When AcScNpO₆ (P3̄1c, no. 163) is calculated with r2SCAN, the conventional cell volume (18 atoms) is 282.6 Å³.